Simulation summary

ordered Ca₀.₈Sr₀.₂O (space group I4/m)
functional: HSE06
theoretical band-gap energy: 5.17 eV

ZnAuLaAs₂ (space group P3m1)
functional: HSE06
formation enthalpy: -0.83 eV/atom

WSc (space group P4/nmm)
functional: r2SCAN
volume-specific absorption cross-section σ_abs/V of a small sphere in H₂O (400–700 nm): 14 μm²/μm³
volume-specific absorption cross-section σ_abs/V of a small sphere in H₂O (700–1350 nm): 4.6 μm²/μm³

AlCuGeS₄ (space group I-4), Cr_Cu
functional: r2SCAN with HSE06 band edges
remark: further charges may be stable
number of singly occupied orbitals in the +1 charge state: 4
number of singly occupied orbitals in the 0 charge state: 5
number of singly occupied orbitals in the -1 charge state: 4

AgPt₃B (space group P-6m2)
functional: r2SCAN
Im ε_inter at ħω = 0.5 eV: 16
Im ε_inter at ħω = 0.75 eV: 20
Im ε_inter at ħω = 1 eV: 27
Im ε_inter at ħω = 1.25 eV: 25
Im ε_inter at ħω = 1.5 eV: 33
Im ε_inter at ħω = 2 eV: 18

PbTlKI₄ (space group Cm)
functional: N12
highest zone-center phonon frequency of the computed cell: 96.05 cm-1

MgAg2Au (space group I-4m2)
functional: r2SCAN
EFG tensor eigenvalue Vzz for Mg: -0.04 ×10²¹ V/m²

AlCdAsSe (space group R3m)
functional: r2SCAN+rVV10
bulk/shear modulus ratio: 2.33
longitudinal speed of sound: 4.58 km s⁻¹
transverse sound velocity: 2.39 km s⁻¹
average sound velocity: 2.68 km s⁻¹
characteristic Debye temperature Θ: 272 K
κ_min: 0.61 W/mK

HfTeSe (space group C2/m), +1.5% biaxial strain in the (100) plane
functional: rVV10
remark: without LO-TO splitting
highest-frequency Γ mode without LO–TO splitting: 187 cm-1

C₁₂H₈INO₂ (space group Fdd2)
functional: r2SCAN+rVV10 shifted to the HSE06 gap
refractive index na at 589 nm: 1.66
index of refraction along b at a wavelength of 589 nm: 1.99
n (E ∥ c, λ = 589 nm): 2.77

glassy La₂₀Al₂₀O₆₀ (at.%), electrons trapped by the film itself, mean over sites
functional: HSE06
remark: this method failed its lab check; a learned potential made the glass; often metastable
E(-/2-) - E_VBM: 5.10 eV
E_CBM - E(-/2-): 0.17 eV

Si₂Se (space group Cmcm), N_Se
functional: HSE06
E(0/-) - E_VBM: 0.05 eV
E_CBM - E(0/-): 0.45 eV

SnTl₂F₄ (space group P2₁/m)
functional: r2SCAN
EFG tensor eigenvalue Vzz for Sn: -24.1 ×10²¹ V/m²
ηQ(Sn): 0.37

Ag₂GeS₃ (space group Cc), V_S, site 4a at 0.14 0.08 0.4, in the growth that favours it most
functional: r2SCAN with HSE06 band edges
remark: further charges may be stable
formation energy for EF in the middle of the band gap: 0.68 eV

C₁₄H₂₀O₄ (space group P-1)
functional: r2SCAN+rVV10
average Bader volume per C atom: 7.0 Å^3
average Bader volume per H atom: 5.9 Å^3
average Bader volume per O atom: 15.8 Å^3

Sn₂Ni₄Sc₃ (space group P-3m1)
functional: r2SCAN
K0: 118 GPa

Ni₉ScLa₂ (space group R-3m)
functional: r2SCAN
minimum Ni–Ni interatomic distance: 2.38 angstrom
minimum scandium–nickel bond distance d_min: 2.82 angstrom
minimum lanthanum–nickel bond distance d_min: 2.85 angstrom

PdCs₆I₄ (space group R-3c), (10-11)-oriented surface
functional: r2SCAN+rVV10
E_surf: 0.20 J m⁻²

fluorite NpO₂, (110)-oriented surface, 7.5 Å film
functional: r2SCAN
conduction band minimum below the vacuum level: 2.65 eV

Mn₂CdSrCl₈ (space group P2/m)
functional: r2SCAN+U+rVV10
EFG tensor eigenvalue Vzz for Mn: 1.27 ×10²¹ V/m²
ηQ(Mn): 0.23
magnitude of e²qQ/h at the Mn site: 10.1 MHz
highest pure quadrupole resonance frequency of manganese: 3.01 MHz

Ga₂InP₂As (space group I-4m2), at 2 GPa
functional: PBEsol
lowest Γ-point phonon frequency excluding acoustic modes (imaginary reported as negative): 67.43 cm-1
mean κ_lat (T = 300 K): 33.22 W/mK
κL (⊥ c, 300 K): 35.77 W/mK
lattice thermal conductivity (κxx + κyy + κzz)/3 at 300 K with one isotope per element: 33.72 W/mK

SrLa2InN (space group P4/mmm)
functional: r2SCAN
formation enthalpy: -0.93 eV/atom

AgF (space group P6₃/mmc), -2.4% biaxial strain in the (0001) plane
functional: r2SCAN
lattice strain perpendicular to the (0001) planes: 2.457 %

B₂SO₆ (space group Ibam)
functional: r2SCAN
B 2p PDOS per atom integrated over occupied states: 1.1
occupied B 2p band centre relative to the VBM: -6.40 eV
S 3p PDOS per atom integrated over occupied states: 1.3
occupied S 3p band centre relative to the VBM: -7.41 eV
O 2p PDOS per atom integrated over occupied states: 4.8
occupied O 2p band centre relative to the VBM: -3.48 eV

CoWNb (space group Fddd)
functional: r2SCAN
EFG tensor eigenvalue Vzz for Nb: 7.00 ×10²¹ V/m²
ηQ(Nb): 0.62
magnitude of e²qQ/h at the Nb site: 54.2 MHz
highest pure quadrupole resonance frequency of niobium: 8.74 MHz
EFG tensor eigenvalue Vzz for W: -13.7 ×10²¹ V/m²
ηQ(W): 0.74

Pa₃LiCs₃Se₈ (space group R-3m)
functional: r2SCAN+rVV10
occupied Se 4p band centre relative to the VBM: -2.96 eV

NbLu₂LiO₆ (space group R3)
functional: r2SCAN+D3(BJ)-ATM
remark: doubtful: it includes the strain energy of another functional's geometry
formation enthalpy: -3.32 eV/atom

Al₉Rh₂ (space group P2₁/c), at 600 K
functional: r2SCAN
frequency at which the normalised accumulated lattice thermal conductivity for 100 nm crystallites reaches 50%: 66 cm-1
frequency at which the normalised accumulated lattice thermal conductivity for 100 nm crystallites reaches 90%: 166 cm-1

orthorhombic YF₃ (space group Pnma), Hf_Y
functional: r2SCAN with HSE06 band edges
E(+/0) - E_VBM: 7.93 eV
E_CBM - E(+/0): 2.33 eV
E(2-/3-) - E_VBM: 9.89 eV
E_CBM - E(2-/3-): 0.36 eV

InY₂La (space group I-4m2), (100)-oriented surface, 4.8 Å film
functional: HSE06
theoretical band-gap energy: 0.00 eV

ZrHf₅N₅ (space group C2/m)
functional: r2SCAN
Drude plasma frequency: 4.08 eV
root-mean-square Fermi velocity: 5.20 ×10⁵ m/s
product of resistivity and mean free path: 17.3 ×10⁻¹⁶ Ω m²
minimum plasma frequency: 3.71 eV
largest principal plasma frequency: 4.52 eV
resistivity–mean free path product along the best axis: 14.3 ×10⁻¹⁶ Ω m²

Zn₃BeTe₂S₂ (space group C2)
functional: r2SCAN+D3(BJ)
one-third of the trace of the high-frequency dielectric tensor: 6.652
n∞ (orientational average): 2.579